DFT results

At the r2SCAN, static, by perturbation theory level, KCdN3O6 (R3) shows a d_powder(ω = 0) of 4.96 pm/V and a static SHG coefficient d for parallel polarizations in the optimal direction of 7.64 pm/V.
According to DFT-PBEsol, Cu2SrGe (R-3m) has a volume of 20 Å³/atom.
Experimentally, unstrained Li (Im-3m) has a resistivity of 8.55 μΩ cm (273 K, conductivity). According to DFT-PBEsol, Li (Im-3m) (biaxial ε∥ = -1.6%, (001) plane) has an electrical resistivity at 300 K of 11 μΩ-cm.
According to r2SCAN+rVV10, YPtSb (F-43m) has a theoretical Kane energy at the minimum direct band gap of 9.04 eV and a theoretical absorption onset relative to the band gap of 0.12 eV.
According to r2SCAN+rVV10, GaZnAsTe (Pmn2_1) has a net magnetic moment μ of 0.0 μ_B/atom.
According to GFN1-xTB (tight binding), rock-salt TiN (-1.2% axial strain in the [110] direction) has a lowest optical-branch frequency at the BZ center (negative for an imaginary mode) of 276.6 cm-1.
According to phonons alone in r2SCAN, at 300 K, MnP-type RhSb has an electron mean free path λ at 300 K (r2SCAN) of 7.9 nm.
According to r2SCAN+rVV10, CaO2H2 (R-3m) has a net magnetic moment μ of 0.0 μ_B/atom.